Calculated properties

Ga2LaRhRu in I-4m2; r2SCAN meta-GGA; interband ε2 (3 eV): 12; interband ε2 (5 eV): 7.8
Fe3V2Zn in P4/mmm; r2SCAN meta-GGA; interband ε2 (0.5 eV): 47; interband ε2 (0.75 eV): 44; interband ε2 (1 eV): 40; interband ε2 (1.25 eV): 40; interband ε2 (1.5 eV): 37; interband ε2 (2 eV): 29
Al8Au4CaSi in I4/mmm; r2SCAN meta-GGA; interband ε2 (0.5 eV): 122; interband ε2 (0.75 eV): 56; interband ε2 (1 eV): 26; interband ε2 (1.25 eV): 14; interband ε2 (1.5 eV): 9.2; interband ε2 (2 eV): 6.9
Au11BaGe in C2/m; r2SCAN meta-GGA; interband ε2 (0.5 eV): 102; interband ε2 (0.75 eV): 75; interband ε2 (1 eV): 49; interband ε2 (1.25 eV): 34; interband ε2 (1.5 eV): 22; interband ε2 (2 eV): 14
BiCaLa2N in P4/mmm; r²SCAN+rVV10; interband ε2 (0.5 eV): 31; interband ε2 (0.75 eV): 18; interband ε2 (1 eV): 14; interband ε2 (1.25 eV): 12; interband ε2 (1.5 eV): 6.2; interband ε2 (2 eV): 2.1
GaRh2Sc4 in R-3m; r2SCAN meta-GGA; interband ε2 (3 eV): 11; interband ε2 (5 eV): 11
CuInPoSe in I212121; r²SCAN+rVV10; interband ε2 (0.5 eV): 4.2; interband ε2 (0.75 eV): 4.0; interband ε2 (1 eV): 4.4; interband ε2 (1.25 eV): 7.2; interband ε2 (1.5 eV): 12; interband ε2 (2 eV): 8.3
L10 PtZn in P4/mmm; r2SCAN meta-GGA; interband ε2 (3 eV): 9.7; interband ε2 (5 eV): 6.2